| crystal | space group | system | theory | static dielectric constant κ |
|---|---|---|---|---|
| CsRbLi4Br6 | C2/m | - | PBEsol | 12.1 |
| BaMgBiH | P3m1 | - | PBEsol | 17.0 |
| HfTiSnO6 | P312 | at 4.5 GPa | PBEsol | 30.8 |
| Bi2MgMnO6 | R3 | - | r2SCAN+U and HSE06 | 39.9 |
| Y(SeO4)F | C2/m | - | r²SCAN | 7.5 |
| Mg2Te3O8 | C2/c | - | r²SCAN | 14.9 |
| Y3TaO7 | C2221 | - | r²SCAN | 22.7 |
| Li2RaSiS4 | I-42m | - | r2SCAN+D3(BJ) | 8.4 |
| PbSi5C6 | C222 | - | PBEsol | 12.2 |
| CsRbMg2Sb2 | P4mm | - | r2SCAN+D3(BJ) | 10.7 |
| Sc2InAl2N5 | C2/m | (001) plane strained biaxially by +1% | PBEsol | 46.8 |
| Ag2AlGaO4 | P-3m1 | periodic 1/1 multilayer | PBEsol | 11.0 |
| BaSnF4 | P4/nmm | - | r2SCAN and r2SCAN+rVV10 | 24.6 |
| BaCu2SiSeS3 | P1 | - | r²SCAN | 9.6 |
| Ta2NiRuSn2 | I-42d | - | r²SCAN | 30.4 |
| KInO2 | P63/mmc | (11-20) plane strained biaxially by +1% | N12 | 10.7 |